Crystal & Space group & Case & Method & Result \\
\hline
ordered Mg0.5Zn0.5S & P3m1 & at 4 GPa & GGA-PBEsol & min. optical phonon freq. at Γ (imag. as negative) 63.88 1/cm; lattice thermal conductivity (κ_xx + κ_yy + κ_zz)/3 at 300 K 13.57 W m-1 K-1; in-plane (⊥ c) lattice thermal conductivity at 300 K 14.82 W m-1 K-1; lattice contribution to the c-axis thermal conductivity at 300 K 11.09 W m-1 K-1; orientation-averaged phonon thermal conductivity at 300 K for isotopically pure material 14.20 W m-1 K-1 \\
NbRu4Mo & P-6m2 & - & r²SCAN & volume per atom 15 Å³/atom \\